Task: estimate the DFT (r2SCAN) result for Y$_2$SeS [#166].
Answer: visible light transmittance of a 10 nm film 59 %, width of the photon-energy range with hyperbolic dispersion 0.54 eV and absorptive part ε$_2$ of the interband dielectric function averaged from 800 to 2500 nm 25

Task: estimate the DFT (r2SCAN) result for CaNiGeSi$_2$ [#107].
Answer: magnitude of C$_Q$(Ni) 6.24 MHz, highest nuclear quadrupole resonance frequency of nickel 3.12 MHz, main component V$_{zz}$ of the EFG tensor at Ge -7.55 ×10²¹ V/m², germanium electric field gradient (EFG) asymmetry parameter 0.00, magnitude of C$_Q$(Ge) 35.8 MHz and highest nuclear quadrupole resonance frequency of germanium 5.96 MHz

Task: estimate the r2SCAN shifted to the HSE06 gap result for Ba$_2$Pd(AsO$_4$)$_2$ [#12].
Answer: long-wavelength index of refraction 1.74, electronic dielectric constant 3.04, refractive index at a wavelength of 589 nm 1.77, long-wavelength Δn 0.078, birefringence at 589 nm 0.089 and Abbe number V$_d$ 41

Q: What does DFT (r2SCAN) give for NaLiUS3 [P21/m]?
A: The effective electron mass in the b direction is 4.0 m_0 and the conduction-band effective mass along a is 6.9 m_0.

Task: estimate the r2SCAN+U+rVV10 result for Bi3Mn4O12(NO3) [P312].
Answer: magnetic moment 0.00 μB/atom

Task: estimate the r2SCAN+rVV10 result for Cu(C$_3$H$_4$O$_3$N)$_2$·2H$_2$O [#2].
Answer: effective electron mass at 16° to the [1$\bar{1}$$\bar{1}$] direction 13 m_0 and effective electron mass at 17° to the [110] direction 28 m_0

Task: estimate the DFT (r2SCAN) result for In$_3$AlAs$_4$ [#38].
Answer: V/N 27.0 Å3/atom

Q: What does DFT (r2SCAN) give for RuIrSi$_2$ [#8]?
A: The V/N is 12.9 Å3/atom.

Q: What does DFT (r2SCAN) give for MnCo4In [F-43m]?
A: The volume-normalized absorption cross section of a small nanosphere in water (400–700 nm) is 18 μm²/μm³ and the volume-normalized absorption cross section of a small nanosphere in water (700–1350 nm) is 4.5 μm²/μm³.

Q: What does DFT (r2SCAN) give for Ba$_3$ZnTiWO$_9$ [#186] (remark: signs depend on the cell's orientation)?
A: The SHG tensor component d$_{33}$ is -1.94 pm/V and the SHG tensor component d$_{31}$ is 1.04 pm/V.

Task: estimate the DFT (r2SCAN) result for BaSrBiF [P4/nmm].
Answer: lowest zone-center optical phonon frequency (negative if imaginary) 30.22 cm-1

Task: estimate the GW (G₀W₀@r2SCAN) result for In3GaSe4 [R3m].
Answer: theoretical E$_g$^dir 1.295 eV

Q: What does DFT (r2SCAN) give for the MnAl$_2$O$_5$ (100) surface [#9] (remark: may be polar)?
A: The surface energy is 1.78 J m⁻².

Q: What does r2SCAN+rVV10 give for 1T-PtSe$_2$ [#164]?
A: The B$_0$ is 46 GPa.

Q: What does DFT (PBEsol) give for Hf2ZrTiO8 [I-42m] (remark: without LO-TO splitting)?
A: The top zone-centre optical mode is 731 cm-1.

Task: estimate the DFT (r2SCAN) result for SrMgGe$_2$O$_6$ [#15].
Answer: VB1–VB2 splitting 0.07 eV

Task: estimate the vdW-DF result for chalcopyrite MgGeP$_2$.
Answer: lowest zone-center optical phonon frequency (negative if imaginary) 111.1 cm-1

Q: What does r2SCAN+rVV10 give for In2SbP [I-42d] (remark: without LO-TO splitting)?
A: The top zone-centre optical mode is 315 cm-1.

Q: What does r2SCAN+rVV10 give for SrRuB [#129]?
A: The mass density is 4.69 g/cm³, the energy above the lowest-energy combination of other phases is 4 meV per atom, the energy of cohesion is 5.29 eV atom⁻¹ and the density of states at the Fermi level is 0.58 per eV per atom.

Task: estimate the DFT (r2SCAN) result for Hf$_2$ZrGeO$_8$ [#121].
Answer: maximum thin-film energy harvesting figure of merit 134 GPa

Q: What does DFT (LDA) give for B$_6$N$_2$P$_2$SbAs [#1]?
A: The m$_e$* is 0.44 m_0.

Task: estimate the r2SCAN+rVV10 result for P3121 GeO2(10-10) on P-3m1 MgAl2C2(0001).
Answer: shortest interatomic distance across the interface 1.77 Å

Task: estimate the rSCAN result for RbFeGaF$_6$ [#149].
Answer: magnetic moment 0.44 μB/atom

Task: estimate the hybrid DFT (HSE06) result for KPb2UCl8 [P2/m].
Answer: theoretical E$_g$^dir 2.15 eV

Q: What does DFT (r2SCAN) give for LaNiGa$_3$ [#119]?
A: The interband ε$_2$ at 3 eV is 14 and the interband ε$_2$ at 5 eV is 11.

Task: estimate the DFT (r2SCAN) result for LaFeGe2 [P-1].
Answer: La 5d electron count per atom (filled states) 2.2, normalized first moment of the occupied La 5d projected density of states about E$_F$ -2.60 eV, La 4f electron count per atom (filled states) 0.2, normalized first moment of the occupied La 4f projected density of states about E$_F$ -1.67 eV, Fe 3d electron count per atom (filled states) 6.8 and normalized first moment of the occupied Fe 3d projected density of states about E$_F$ -2.47 eV

Task: estimate the DFT (r2SCAN) result for the (10-1) surface of Sc5Se6 [C2/m] (ending in Sc5Se6 over Sc5Se6).
Answer: perpendicular relaxation of the outermost scandium atoms away from the slab's central plane -0.22 Å

Q: What does hybrid DFT (HSE06) give for MgAl$_2$O$_4$ [#91] (non-spin-polarized)?
A: The theoretical E$_g$^dir is 7.09 eV and the mass density is 3.65 g/cm³.
Experiment gives MgAl2O4 (spinel, Fd-3m) a density of 3.55 g/cm³.

Task: estimate the r2SCAN shifted to the HSE06 gap result for KAg2ZrF8 [P-1].
Answer: theoretical absorption threshold measured from the band-gap energy 0.01 eV, optical absorption edge at 10 μm⁻¹ (direct transitions only) 1.24 eV, coefficient of direct absorption for 589 nm light 3.3 per μm and photovoltaic efficiency limit of a 0.5 μm film from direct optical transitions 21.4 %

Task: estimate the DFT (r2SCAN) result for Ag$_5$Al$_7$ [#25].
Answer: volume-normalized absorption cross section of a small nanosphere in water (400–700 nm) 8.0 μm²/μm³ and volume-normalized absorption cross section of a small nanosphere in water (700–1350 nm) 1.7 μm²/μm³

Q: What does DFT (r2SCAN) give for KPuN$_2$ [#166]?
A: The μ_0M_s is 0.52 T and the degree of spin polarisation at the Fermi energy is 100 %.

Q: What does DSH give for GeO2 [Pna21]?
A: The theoretical E$_g$^dir is 8.412 eV.
Experimentally, GeO2 (rutile, P42/mnm) has a band gap of 4.68 eV.